r2SCAN with HSE06 band edges run on crystalline Hf3ZrN4/a-HfSiO4 interface, with 4.5 O/nm² at the interface (remark: a learned potential made the glass; doubtful) finished: p-type barrier height = 4.40 eV
r2SCAN+rVV10 with HSE06 band edges run on P4/mmm TaRu(101) on Fm-3m PbSe(100) (remark: this method failed a lab check: a barrier's change between two metals on one substrate) finished: p-type barrier height = 0.542 eV
r2SCAN with hybrid band edges run on amorphous SiO2 on monolayer MoS2 (remark: a learned potential made the glass; this method failed its lab check) finished: hole tunneling barrier = 4.207 eV
r2SCAN with HSE06 band edges run on crystalline Ni3Ti on amorphous HfSiO4 with 2 O/nm² between them (remark: a learned potential made the glass; doubtful) finished: p-type barrier height = 3.964 eV
r2SCAN with HSE06 band edges run on crystalline Ta3AlN4 on amorphous ZrO2 with 7 O/nm² between them (remark: a learned potential made the glass; doubtful) finished: p-type barrier height = 3.862 eV
r2SCAN with hybrid band edges run on a-Hf0.7Sc0.3O1.85/GaN heterojunction (remark: a learned potential made the glass) finished: hole tunneling barrier = 1.112 eV
r2SCAN with HSE06 band edges run on largely disordered Ca3Hf/a-ZrO2 interface, with 2 O/nm² at the interface (remark: a learned potential made the glass; doubtful) finished: p-type barrier height = 4.432 eV
r2SCAN with HSE06 band edges run on Ni3Mo/a-SiO2 interface (remark: a learned potential made the glass; doubtful) finished: p-type barrier height = 4.851 eV